Simulation summary

According to DFT (r2SCAN), FeNiP (space group #119) has a shear modulus μ of 79.1 GPa, a Young's modulus E of 200 GPa, a lateral contraction ratio ν of 0.27, a theoretical density of 6.66 g/cm³, an inverse volume compressibility of 143 GPa and an AU of 0.06.
According to r2SCAN+rVV10, FrSrAs (space group #129) has a shear modulus μ of 8.9 GPa, a Young's modulus E of 23.2 GPa, a lateral contraction ratio ν of 0.31, a theoretical density of 5.17 g/cm³, an inverse volume compressibility of 20.2 GPa and an AU of 1.8.
According to DFT (r2SCAN), Ca₂GeS₄ (space group #40) has a shear modulus μ of 19.3 GPa, a Young's modulus E of 50.0 GPa, a lateral contraction ratio ν of 0.29, a theoretical density of 2.87 g/cm³, an inverse volume compressibility of 39.8 GPa and an AU of 0.36. Experiment gives Ca2GeS4 (orthorhombic, Pnma) a density of 2.66 g/cm³ (calculated from X-ray cell).
At the DFT (r2SCAN) level, Sc₂Mg₂Pd₃ (space group #166) shows a shear modulus μ of 33.2 GPa, a Young's modulus E of 88.3 GPa, a lateral contraction ratio ν of 0.33, a theoretical density of 5.80 g/cm³, an inverse volume compressibility of 86.8 GPa and an AU of 0.63.
At the DFT (r2SCAN) level, Ba2BiGaO6 (space group Fm-3m) shows a shear modulus μ of 80.9 GPa, a Young's modulus E of 203 GPa, a lateral contraction ratio ν of 0.25, a theoretical density of 7.75 g/cm³, an inverse volume compressibility of 137 GPa and an AU of 0.32.
At the DFT (r2SCAN) level, PtHg2 (space group P4/mmm) shows a shear modulus μ of 29 GPa and a Young's modulus E of 79 GPa.
At the DFT (r2SCAN) level, Sr7Pd5 (space group C2/m) shows a shear modulus μ of 13 GPa and a Young's modulus E of 34 GPa.
According to DFT (r2SCAN), CoNiSi4 (space group P4/mmm) has a shear modulus μ of 88 GPa and a Young's modulus E of 228 GPa.
At the DFT (r2SCAN) level, TbTiP (space group P4/nmm) shows a shear modulus μ of 67 GPa and a Young's modulus E of 167 GPa.
At the DFT (r2SCAN) level, Y₂Ru₂O₇ (space group #227) shows a shear modulus μ of 96.5 GPa, a Young's modulus E of 251 GPa, a lateral contraction ratio ν of 0.30, a theoretical density of 6.25 g/cm³, an inverse volume compressibility of 208 GPa and an AU of 0.01.
At the DFT (r2SCAN) level, YTaN2 (space group Pnma) shows a shear modulus μ of 155 GPa and a Young's modulus E of 380 GPa.
At the DFT (r2SCAN) level, ScMg₅Au₆ (space group #71) shows a shear modulus μ of 35.1 GPa, a Young's modulus E of 93.7 GPa, a lateral contraction ratio ν of 0.33, a theoretical density of 10.4 g/cm³, an inverse volume compressibility of 94.4 GPa and an AU of 1.5.
At the DFT (r2SCAN) level, La10Sn4O3 (space group I4/mmm) shows a shear modulus μ of 32 GPa and a Young's modulus E of 84 GPa.
According to DFT (r2SCAN), Gd₃CuSiS₇ (space group #173) has a shear modulus μ of 38.7 GPa, a Young's modulus E of 98.6 GPa, a lateral contraction ratio ν of 0.27, a theoretical density of 5.31 g/cm³, an inverse volume compressibility of 72.7 GPa and an AU of 0.18.
At the DFT (r2SCAN) level, Ni2In-type CaH₂ (space group #194) shows a shear modulus μ of 32.6 GPa, a Young's modulus E of 80.4 GPa, a lateral contraction ratio ν of 0.23, a theoretical density of 2.10 g/cm³, an inverse volume compressibility of 47.1 GPa and an AU of 0.91. Experiment gives CaH2 (distorted PbCl2 type, Pnma) a density of 1.9 g/cm³.
At the DFT (r2SCAN) level, ScZr2Cu (space group I4/mmm) shows a shear modulus μ of 44.2 GPa, a Young's modulus E of 114 GPa, a lateral contraction ratio ν of 0.29, a theoretical density of 5.98 g/cm³, an inverse volume compressibility of 92.0 GPa and an AU of 0.64.